| crystal | functional | remark | result |
|---|---|---|---|
| cubic YPt3(100) on a monoclinic Al2O3(100) substrate | r2SCAN+rVV10 | this method failed a lab check: work of separation | interfacial work of separation 1.07 J m⁻² |
| TiO2(100) (P42/mnm) on a trirutile MgSb2O6(100) substrate | r2SCAN+rVV10 | - | interfacial work of separation 2.90 J m⁻²; minimum atom–atom distance between film and substrate 1.90 Å; interface dipole potential step ΔV -0.781 eV |
| tetragonal ZrAl3(001) on a tetragonal W2B(001) substrate | r2SCAN+rVV10 | - | interfacial work of separation 4.90 J m⁻²; minimum atom–atom distance between film and substrate 2.61 Å; CPD -0.95 eV |
| tetragonal WSi2(001) on a rock-salt GdSb(100) substrate | r2SCAN+rVV10 | - | interfacial work of separation 2.09 J m⁻²; minimum atom–atom distance between film and substrate 3.03 Å; CPD 0.60 eV |
| orthorhombic Ag2O3(010) on a tetragonal BaWO4(101) substrate | r2SCAN+rVV10 | - | interfacial work of separation 1.25 J m⁻²; minimum atom–atom distance between film and substrate 2.13 Å; interface dipole potential step ΔV 2.28 eV |
| zircon-type GdVO4(100) on a tetragonal ZrO2(101) substrate | r2SCAN+rVV10 | - | interfacial work of separation 1.32 J m⁻²; minimum atom–atom distance between film and substrate 2.11 Å; interface dipole potential step ΔV 0.39 eV |
| trigonal CaMg2Bi2(0001) on a hexagonal MoS2(0001) substrate | r2SCAN+rVV10 | - | interfacial work of separation 0.458 J m⁻²; minimum atom–atom distance between film and substrate 2.71 Å |
| L12 CuAu3(100) on a rhombohedral InSe(0001) substrate | r2SCAN+rVV10 | this method failed a lab check: work of separation | interfacial work of separation 0.702 J m⁻² |
| cubic BP(110) on a monoclinic LaTaO4(100) substrate | r2SCAN+rVV10 | - | interfacial work of separation 0.764 J m⁻²; minimum atom–atom distance between film and substrate 1.46 Å; interface dipole potential step ΔV 1.89 eV |
| orthorhombic TaVO5(100) on a hexagonal K3As(10-10) substrate | r2SCAN+rVV10 | - | interfacial work of separation 1.16 J m⁻²; minimum atom–atom distance between film and substrate 2.51 Å; interface dipole potential step ΔV 4.01 eV |
| CuAu(101) on MoO2(−101) (tugarinovite structure) | r2SCAN+rVV10 | - | interfacial work of separation 0.80 J m⁻²; Wad (capped at 2γ_metal) 0.80 J m⁻²; contact angle (CA) 115 degrees; interfacial distance 2.03 Å |
| Fm-3m Al(110) on Ia-3 Sc2O3(110) | r2SCAN+rVV10 | this method failed a lab check: work of separation | interfacial work of separation 1.29 J m⁻² |
| rhombohedral Ga2O3(01-12) on a cubic BeS(110) substrate | r2SCAN+rVV10 | - | interfacial work of separation 1.58 J m⁻²; minimum atom–atom distance between film and substrate 1.58 Å; interface dipole potential step ΔV -1.52 eV |
| SiC(110) (F-43m) on a cubic GaP(110) substrate | r2SCAN+rVV10 | - | interfacial work of separation 2.34 J m⁻²; minimum atom–atom distance between film and substrate 1.91 Å; interface dipole potential step ΔV 0.20 eV |
| tetragonal Ca4Sb2O(001) on a chalcopyrite AgGaTe2(101) substrate | r2SCAN+rVV10 | - | interfacial work of separation 0.548 J m⁻²; minimum atom–atom distance between film and substrate 2.70 Å; interface dipole potential step ΔV -0.647 eV |
| A15 Nb3Au(100) on an AlB2-type YSi2(10-11) substrate | r2SCAN+rVV10 | - | interfacial work of separation 3.06 J m⁻²; minimum atom–atom distance between film and substrate 2.45 Å; CPD -0.223 eV |
| hexagonal Hf(10-10) on a fcc Cu(100) substrate | r2SCAN+rVV10 | - | interfacial work of separation 3.68 J m⁻²; minimum atom–atom distance between film and substrate 2.54 Å; CPD -0.666 eV |
| I4/mcm Hf2Si(101) on P42/mnm CrO2(110) | r2SCAN+rVV10 | - | interfacial work of separation 5.02 J m⁻²; minimum atom–atom distance between film and substrate 1.70 Å; CPD -2.51 eV |
| tetragonal Ag4SiO4(111) on a trigonal SrMg2N2(10-11) substrate | r2SCAN+rVV10 | - | interfacial work of separation 1.49 J m⁻²; minimum atom–atom distance between film and substrate 1.96 Å; interface dipole potential step ΔV 2.33 eV |
| orthorhombic PdS2(001) on a tetragonal Ba4As2O(001) substrate | r2SCAN+rVV10 | - | interfacial work of separation 0.67 J m⁻²; minimum atom–atom distance between film and substrate 3.06 Å; interface dipole potential step ΔV 1.60 eV |
| tetragonal PtS(101) on an InSe(0001) (P63/mmc) substrate | r2SCAN+rVV10 | - | interfacial work of separation 0.308 J m⁻²; minimum atom–atom distance between film and substrate 3.35 Å; interface dipole potential step ΔV 0.158 eV |
| rhombohedral TlBiS2(10-11) on a tetragonal SnO2(100) substrate | r2SCAN+rVV10 | - | interfacial work of separation 0.55 J m⁻²; minimum atom–atom distance between film and substrate 2.60 Å; interface dipole potential step ΔV -1.75 eV |
| bcc Nb(100) on a hexagonal Nb5N6(10-10) substrate | r2SCAN+rVV10 | - | interfacial work of separation 4.35 J m⁻²; minimum atom–atom distance between film and substrate 2.07 Å; CPD 0.0372 eV |
| Be(0001) in contact with LaB6(111) (calcium hexaboride structure) | r2SCAN+rVV10 | - | interfacial work of separation 2.30 J m⁻²; Wad (capped at 2γ_metal) 2.30 J m⁻²; contact angle (CA) 81 degrees; interfacial distance 1.67 Å |